compound	symmetry	functional	result
Au4 V1	C2/m, #12	HSE06	volume of the unit cell (Z = 2) 172.3 Å³
Ge1 O8 Si2 Zr1	P3m1, #156	rigid-ion Morse (force field)	cell volume V (Z = 1) 257.7 Å³
Mo13 Ta1 Ti2	P4/mmm, #123	PBEsol	cell volume (16 atoms) 246.7 Å³; volume per atom 15.42 Å³
Cu2 Pd1 Si1	I4/mmm, #139	r²SCAN	cell volume (Z = 2) 100.3 Å³
Au4 Pd1 Sc1	C2/m, #12	r2SCAN+D3(BJ)-ATM	volume of the conventional unit cell (12 atoms) 205.1 Å³
Al1 Zn1 Zr2	I4/mmm, #139	r²SCAN	unit cell volume (Z = 2) 150.4 Å³; volume per atom 18.80 Å³
Ca1 Hg1 Sr4	P4/mmm, #123	HSEsol	unit cell volume 265.8 Å³; number of formula units Z 1
Ge1 Sc5 Te4	I4/m, #87	r²SCAN	cell volume V 494.8 Å³; number of formula units Z 2